DFT results

We ran r2SCAN on tetragonal tungsten bronze Ba<sub>3</sub>TiTa<sub>4</sub>O<sub>15</sub> (P4/mbm) and found that its DOS effective mass m<sub>d</sub>* of the conduction band is 3.0 m_0, its conduction band effective density of states N<sub>c</sub> at 300 K is 1.3e+20 cm⁻³, its energy separation to the next conduction band is 0.00 eV, its hole effective mass m<sub>h</sub>* is 5.6 m_0, its DOS effective mass m*<sub>DOS</sub> (holes) is 8.7 m_0 and its effective density of states for holes at T = 300 K is 6.5e+20 cm⁻³.

When a film of a-Pr<sub>0.7</sub>Al<sub>0.3</sub>O<sub>1.5</sub> on 4H-SiC is calculated with r2SCAN (remark: a learned potential made the glass), the insulator mass density ρ is 5.675 g/cm^3 and the optical permittivity of the dielectric is 3.821.

We ran r²SCAN + SOC on free carriers (electrons) in LaInOSe<sub>2</sub> (P4/nmm) (remark: The undoped crystal's own electrons and holes change the coefficient by 10 μV/K or more up to 10¹⁸ per cm³ at 900 K, and the second set's often at heavier doping and lower temperature too. Those values hang on the gap, and on giving electrons and holes the same relaxation time. r2SCAN usually makes a gap too narrow. HSE06 gives these bands a gap of 1.59 eV) and found that its S (600 K, doping 1e+18 cm⁻³) is -600 μV K⁻¹, its S (600 K, doping 1e+19 cm⁻³) is -402 μV K⁻¹, its S (600 K, doping 1e+20 cm⁻³) is -213 μV K⁻¹ and its S (600 K, doping 1e+21 cm⁻³) is -103 μV K⁻¹.

We ran PET-OMat-S (machine-learned potential) on CoPt<sub>5</sub>Ni<sub>2</sub> (I4/mmm) and found that its isotropic shear modulus μ (Hill approximation) is 85.78 GPa, its modulus of elasticity (Hill average) is 226.6 GPa, its highest Γ-point phonon frequency of the simulation cell is 228.4 1/cm, its energy relative to the composition-weighted average of Co<sub>3</sub>Ni and Pt<sub>3</sub>Ni in their Pm-3m forms is -10.65 meV per atom, its Voigt-Reuss-Hill Poisson ratio ν<sub>VRH</sub> is 0.321 and its polycrystalline P-wave velocity is 4.365 km/s.

When Zr2Pd3Au2 (C2/m) is calculated with r2SCAN, the total DOS at the Fermi energy calculated with SOC is 0.37 per eV per atom.

We ran r²SCAN+U on Ni<sub>2</sub>Si(P<sub>2</sub>O<sub>7</sub>)<sub>2</sub> (001) (C2/c) (terminated by O over O and P) and found that its filled surface-state level above E<sub>v</sub> is 1.64 eV and its mean of the two principal surface stresses (tension positive) is -1.9 N/m.

When V<sub>5</sub>Ge (110) (Cmmm) (terminated by half a plane of Ge over V) is calculated with r2SCAN, the E<sub>surf</sub> is 2.54 J m⁻².

We ran r2SCAN on TlZrF<sub>5</sub> (P2<sub>1</sub>/c) and found that its C<sub>46</sub> is -22.8 GPa.

We ran r²SCAN shifted to the HSE06 gap on AgTeO<sub>3</sub> (P2<sub>1</sub>/c) and found that its refractive index for 589 nm light polarised parallel to the a-axis is 2.09, its n (E ∥ c, λ = 589 nm) is 2.20 and its refractive index for 589 nm light polarised parallel to the b-axis is 2.21.

We ran r²SCAN+rVV10 on the GaS (0001)/cubic ZrO<sub>2</sub> (111) interface and found that its work per unit area to separate the interface into two free surfaces is 0.465 J m⁻², its smallest cross-interface atomic separation is 3.26 Å and its interface dipole (ID) is -0.673 eV.

When CuFeP<sub>2</sub>O<sub>7</sub> (P1) is calculated with r²SCAN+U, the compression modulus is 115 GPa.

We ran r²SCAN+rVV10 on C<sub>13</sub>H<sub>12</sub>Cl<sub>3</sub>N<sub>3</sub>Zn (P-1) and found that its hole band mass in a direction inclined at 2° to [100] is 12 m_0.

We ran r²SCAN+U on ZnMnCr2F8 (C2/m) and found that its Mn atomic magnetic moment μ(Mn) is -4.21 Bohr magnetons and its Cr atomic magnetic moment μ(Cr) is 3.11 Bohr magnetons.

When LaPdCuAl<sub>5</sub> (Imm2) is calculated with r2SCAN, the electron-phonon resistivity at 300 K is 20.0 uOhm cm.

We ran r2SCAN on VNiRhZn (P4mm) and found that its CIELAB lightness is 79, its a* (CIELAB colour) is 1, its b* value is 3 and its CIELAB chroma C* is 3.

When CrSCl (Pmmn) is calculated with r²SCAN+rVV10, the area-normalized exfoliation energy is 15.9 meV/Å².

We ran r2SCAN on Ag<sub>4</sub>Al<sub>3</sub> (Immm) ((001) biaxial strain, ε = -2%) and found that its frequency of the lowest Γ-point optical mode (negative values denote imaginary frequencies) is 61.26 1/cm.

We ran DD-r²SCANH on CB<sub>4</sub>Cl<sub>6</sub>O (R3m) (at p = 1 GPa) and found that its calculated band gap is 7.22 eV.

We ran r2SCAN on Y<sub>3</sub>Ag<sub>4</sub> (I4/mmm) and found that its volume is 23.0 Å^3/atom.

We ran r²SCAN shifted to the HSE06 gap on RuOF (P42/m) and found that its calculated onset energy in excess of the band gap E<sub>g</sub> is 0.00 eV, its lowest photon energy with direct absorption coefficient α<sub>dir</sub> ≥ 10 μm⁻¹ is 1.79 eV, its direct optical absorption coefficient α at λ = 589 nm is 28 per μm and its limiting efficiency of a 0.5-micrometre-thick solar cell based on the direct absorption spectrum is 27.5 %.

We ran Boltzmann equation in r²SCAN on BaCa<sub>2</sub>Si<sub>3</sub>O<sub>9</sub> (P-1) and found that its coherence fraction κ<sub>C</sub>/(κ<sub>P</sub> + κ<sub>C</sub>) at 300 K from r2SCAN BTE calculations is 16.42 %, its κ<sub>L</sub> anisotropy (max/min) at 300 K from the r²SCAN phonon BTE is 1.29, its κ<sub>lat</sub> along the lowest-conductivity axis (T = 300 K, BTE, r²SCAN) is 2.16 W/(m·K), its average frequency-normalised phonon broadening at 300 K at the r2SCAN level is 2.1 % and its direction-averaged lattice contribution to the thermal conductivity at 300 K from Boltzmann transport theory at the r2SCAN level is 2.42 W/(m·K).

We ran r²SCAN+rVV10 shifted to the HSE06 gap on Ca4GeSe5 (I4) and found that its lowest photon energy with direct absorption coefficient α<sub>dir</sub> ≥ 1 μm⁻¹ is 2.97 eV, its calculated onset energy in excess of the band gap E<sub>g</sub> is 0.18 eV, its lowest photon energy with direct absorption coefficient α<sub>dir</sub> ≥ 10 μm⁻¹ is 2.97 eV, its direct optical absorption coefficient α at λ = 589 nm is 0.00 per μm and its limiting efficiency of a 0.5-micrometre-thick solar cell based on the direct absorption spectrum is 4.7 %.

We ran HSE06 on LiAuS (Fddd) and found that its calculated minimum direct band gap is 2.22 eV and its bandgap calculated with spin–orbit coupling (SOC) is 1.90 eV.

When PdCu<sub>6</sub>Au<sub>12</sub> (R-3) is calculated with r2SCAN, the Cu-site V<sub>zz</sub> is 0.52 ×10²¹ V/m², the asymmetry parameter of the electric field gradient at Cu is 0.94, the magnitude of C<sub>Q</sub>(Cu) is 2.77 MHz and the highest pure quadrupole resonance frequency of copper is 1.57 MHz.